First-principles data

At the DFT (r2SCAN) level, K2CaV2O7 (No. 2) shows a highest polar longitudinal optical phonon frequency of 983 1/cm.

According to r2SCAN and r2SCAN+rVV10, Cs3LaI6 (No. 84) has a highest polar longitudinal optical phonon frequency of 156 1/cm.

At the DFT (r2SCAN) level, CoZr6Cl15 (Im-3m) shows a highest polar longitudinal optical phonon frequency of 345 1/cm.

According to DFT (r2SCAN), PrInO3 (Pnma) has a highest polar longitudinal optical phonon frequency of 618 1/cm.

According to r2SCAN+U and HSE06, Mn2TiO4 (P4322) has a highest polar longitudinal optical phonon frequency of 704 1/cm.

At the DFT (r2SCAN) level, MgTeO4 (P2/c) shows a highest polar longitudinal optical phonon frequency of 852 1/cm.

At the r2SCAN and r2SCAN+rVV10 level, KF·2H2O (No. 26) shows a highest polar longitudinal optical phonon frequency of 3601 1/cm.

According to DFT (r2SCAN), BiMg2ScO6 (No. 146) has a highest polar longitudinal optical phonon frequency of 684 1/cm.

At the DFT (r2SCAN) level, Hf2Pt2AlSb (No. 122) shows a highest polar longitudinal optical phonon frequency of 292 1/cm.

According to DFT (r2SCAN), Y3Ga5SiO14 (No. 143) has a highest polar longitudinal optical phonon frequency of 969 1/cm.

According to DFT (r2SCAN), Ca5Ga6O14 (No. 36) has a highest polar longitudinal optical phonon frequency of 802 1/cm.

At the r2SCAN+U and HSE06 level, CaCrO(AsO4) (No. 15) shows a highest polar longitudinal optical phonon frequency of 887 1/cm.

According to r2SCAN+U and HSE06, Cs2CrH4F10 (No. 14) has a highest polar longitudinal optical phonon frequency of 3388 1/cm.

According to DFT (r2SCAN), YMgCuP2 (P3m1) has a highest polar longitudinal optical phonon frequency of 407 1/cm.

According to DFT (r2SCAN), Zn2Sn2AsP3 (No. 5) has a highest polar longitudinal optical phonon frequency of 352 1/cm.

According to r2SCAN+U and HSE06, Ba3MnTa2O9 (P-3m1) has a highest polar longitudinal optical phonon frequency of 816 1/cm.

At the DFT (r2SCAN) level, KGe3TaO9 (No. 188) shows a highest polar longitudinal optical phonon frequency of 934 1/cm.

According to r2SCAN+U and HSE06, K2MnF6 (Fm-3m) has a highest polar longitudinal optical phonon frequency of 691 1/cm.

According to r2SCAN+U and HSE06, CrSnSbO6 (No. 102) has a highest polar longitudinal optical phonon frequency of 785 1/cm.